Computed values

Cl3 Cs2 I1 Sr1 (#62) | r²SCAN+rVV10 | magnetic moment 0.00 μB per formula unit
Ir2 Ni1 O6 (#136) | HSE12s | magnetic moment 1.97 μB per formula unit
Mg1 Mn1 Mo3 O8 (#186) | r²SCAN+U | magnetic moment 0.00 μB per formula unit
Co5NiAl2 (I4/mmm) | optB88-vdW (remark: another spin order may be lower) | magnetic moment 6.55 μB per formula unit
Ho16Ga31Sb (Cm) | DFT-HSE06 (remark: 4f moments left out) | magnetic moment 0.00 μB per formula unit
Mo1 Se6 V2 (#187) | SOGGA (remark: another spin order may be lower) | magnetic moment 1.65 μB per formula unit
Cu3 S2 Ta1 Te2 (#35) | HSE06+D3 | magnetic moment 0.00 μB per formula unit
Ge1 Mn1 Sc1 (#139) | HISS (remark: another spin order may be lower) | magnetic moment 4.83 μB per formula unit
Cs1 Fe12 La1 O20 (#196) | DFT-HSE06 | magnetic moment 0.00 μB per formula unit
Bi3 In1 Mn1 Sc1 (#129) | r²SCAN+rVV10 | magnetic moment 0.00 μB per formula unit
B4 Be3 Li6 O12 (#2) | DFT-r2SCAN | magnetic moment 0.00 μB per formula unit
Cs2 Se4 Te1 (#5) | r²SCAN+rVV10 | magnetic moment 0.00 μB per formula unit
Br1 Co2 K5 S4 (#107) | DFT-PBEsol | magnetic moment 0.00 μB per formula unit
Ba1 Ga2 Si4 (#36) | DFT-r2SCAN | magnetic moment 0.00 μB per formula unit
As1 Ir2 (#225) | DFT-r2SCAN | magnetic moment 0.00 μB per formula unit
Sc2FeRh4SiB2 (P4/mbm) | DFT-r2SCAN (remark: the magnetic order is undecided) | magnetic moment 0.25 μB per formula unit
Mn3 Na2 O8 V1 (#166) | WC (remark: another spin order may be lower) | magnetic moment 10.27 μB per formula unit
Cu3 Nb2 O12 Ti2 (#201) | r²SCAN+U | magnetic moment 0.00 μB per formula unit
LiAsP2O7 (P21) | DFT-PBEsol | magnetic moment 0.00 μB per formula unit
Mo1 Nb1 O4 (#19) | r²SCAN+U | magnetic moment 0.00 μB per formula unit
Ba3InN (P4/mbm) | DFT-r2SCAN | magnetic moment 0.00 μB per formula unit
FeIr4Mg3 (P4/mmm) | DFT (LDA) (remark: another spin order may be lower) | magnetic moment 2.85 μB per formula unit
F4 Mn1 Rb2 (#139) | LDA+U (remark: other calculations of this phase find no net moment) | magnetic moment 5.00 μB per formula unit
Ge(SeO3)2 (P21/c) | DFT-r2SCAN | magnetic moment 0.00 μB per formula unit
Gd1 Pd1 Sn1 (#189) | DFT (LDA) (remark: other calculations of this phase find no net moment) | magnetic moment 7.21 μB per formula unit
Al3 C3 Sc4 Y2 (#15) | DFT-r2SCAN | magnetic moment 0.98 μB per formula unit
Ba2 Hf1 O6 Pd1 (#225) | r²SCAN+rVV10 | magnetic moment 0.00 μB per formula unit
C2 Cl2 Zr3 (#164) | DFT-PBEsol | magnetic moment 0.00 μB per formula unit
Ba2 Cl2 Cr3 O4 (#139) | DFT-r2SCAN (remark: the magnetic order is undecided) | magnetic moment 0.00 μB per formula unit
AmCl3·6H2O (#13) | r²SCAN+rVV10 | magnetic moment 6.00 μB per formula unit
Ca2LaLuO5 (R3m) | DFT-r2SCAN | magnetic moment 0.00 μB per formula unit
grumiplucite (Bi2HgS4) (#12) | DFT-r2SCAN | magnetic moment 0.00 μB per formula unit